Compound, Space group, Theory, Result
Ba2CuF14MgMo2, C2/c, r2SCAN+U, site-resolved magnetic moment (Cu) -0.75 μ_B; site-resolved magnetic moment (Mo) 1.70 μ_B
CuC2O4·3H2O, Pcca, r2SCAN+U+rVV10, site-resolved magnetic moment (Cu) 0.77 μ_B
Mo2Ti3, I4/mmm, r2SCAN, site-resolved magnetic moment (Mo) -0.05 μ_B
MnNi6Zn3, P2_1/m, r2SCAN, site-resolved magnetic moment (Mn) 3.61 μ_B
Cl6Na2U, P4_2/mnm, r2SCAN+U, site-resolved magnetic moment (U) 1.89 μ_B
Ni3Sb, Pm-3m, r2SCAN, site-resolved magnetic moment (Ni) 0.13 μ_B
BaFeSi3, I4mm, r2SCAN, site-resolved magnetic moment (Fe) 2.16 μ_B
BiEuO5V, P-1, r2SCAN, site-resolved magnetic moment (Eu) 6.55 μ_B; site-resolved magnetic moment (V) 0.20 μ_B
CaO8PaV2, I-4m2, r2SCAN, site-resolved magnetic moment (Pa) 0.25 μ_B
Cs3RbCr2Br9, P-3m1, r2SCAN+U+rVV10, site-resolved magnetic moment (Cr) 3.26 μ_B
CrRu2Ir, P4/mmm, r2SCAN, site-resolved magnetic moment (Cr) 2.57 μ_B; site-resolved magnetic moment (Ru) -0.79 μ_B; site-resolved magnetic moment (Ir) -0.31 μ_B
C15 Fe2Sc, -, r2SCAN, site-resolved magnetic moment (Sc) -0.75 μ_B; site-resolved magnetic moment (Fe) 2.46 μ_B
Cr2MnSe6, C2/m, r2SCAN+rVV10, site-resolved magnetic moment (Mn) 3.23 μ_B; site-resolved magnetic moment (Cr) 2.69 μ_B
EuHIO, C2/m, r2SCAN, site-resolved magnetic moment (Eu) 6.74 μ_B
Co4HfNi, F-43m, r2SCAN, site-resolved magnetic moment (Hf) -0.32 μ_B; site-resolved magnetic moment (Co) 1.76 μ_B; site-resolved magnetic moment (Ni) 0.61 μ_B
Ca2FeO4, I4_1/acd, r2SCAN+U, site-resolved magnetic moment (Fe) 3.42 μ_B
Rb2TlPuCl6, P21/c, r2SCAN+U, site-resolved magnetic moment (Pu) 4.71 μ_B
NiMnNp2S5, Cmc21, r2SCAN, site-resolved magnetic moment (Ni) -1.01 μ_B; site-resolved magnetic moment (Mn) 4.23 μ_B
Ca8In2Sn, C2/m, r2SCAN, site-resolved magnetic moment (Sn) -0.04 μ_B
IrNi5Zn2, P-1, r2SCAN, site-resolved magnetic moment (Ir) 0.34 μ_B
MnS4Zr2, Cm, r2SCAN, site-resolved magnetic moment (Mn) 3.63 μ_B
CuB2S4O16, P-1, r2SCAN, site-resolved magnetic moment (Cu) 0.75 μ_B
I7In3U, P1, r2SCAN+U, site-resolved magnetic moment (U) 2.12 μ_B
Fe2Pt8Cu, C2/m, r2SCAN, site-resolved magnetic moment (Fe) 3.46 μ_B; site-resolved magnetic moment (Cu) 0.05 μ_B
ScGa, Cmcm, r2SCAN, site-resolved magnetic moment (Sc) 0.10 μ_B
Ba2EuI6, P-62m, r2SCAN+rVV10, site-resolved magnetic moment (Eu) 6.96 μ_B
F4I2Pu, P-1, r2SCAN+rVV10, site-resolved magnetic moment (Pu) 3.85 μ_B
FeIr2Rh, I4/mmm, r2SCAN, site-resolved magnetic moment (Fe) 3.21 μ_B; site-resolved magnetic moment (Rh) 0.11 μ_B; site-resolved magnetic moment (Ir) 0.15 μ_B
Cl6KLi2U, C2/c, r2SCAN+U, site-resolved magnetic moment (U) 2.71 μ_B
CoSnZn, P2_1/m, r2SCAN, site-resolved magnetic moment (Co) 1.35 μ_B
Ag2F7Sn, C2/c, r2SCAN, site-resolved magnetic moment (Ag) 0.33 μ_B
AuCo4Ta, F-43m, r2SCAN, site-resolved magnetic moment (Ta) -0.50 μ_B; site-resolved magnetic moment (Co) 1.77 μ_B; site-resolved magnetic moment (Au) -0.04 μ_B